Calculations on the Nd_Ti defect in Ti2O9P2 [P-1, No. 2] (Wyckoff 2i, x = 0.28, y = 0.77, z = 0.15, growth conditions giving the defect its lowest formation energy) with r²SCAN with HSE06 band edges (remark: further charges may be stable) yield a defect formation energy with E_F halfway between the VBM and CBM of 2.61 eV.

Calculations on the V_O defect in NbBi3O7 [P-1, No. 2] (Wyckoff 2i, x = 0.28, y = 0.04, z = 0.43, growth conditions giving the defect its lowest formation energy) with r²SCAN with HSE06 band edges (remark: further charges may be stable; By its imaginary polar vibration the perfect crystal would distort at 0 K, and these numbers are for the undistorted form) yield a defect formation energy with E_F halfway between the VBM and CBM of 0.17 eV.

Calculations on the V_O defect in La2O2Se [P-3m1, No. 164] (in the growth regime where the defect forms most readily) with r²SCAN with HSE06 band edges (remark: further charges may be stable) yield a defect formation energy with E_F halfway between the VBM and CBM of -0.58 eV.

With r²SCAN with HSE06 band edges, we obtain for the Cu_Zn defect in ZnCs3H5 [I4/mcm, No. 140] (μ_i fixed by the host's decomposition phases) a defect formation energy with E_F halfway between the VBM and CBM of 1.09 eV.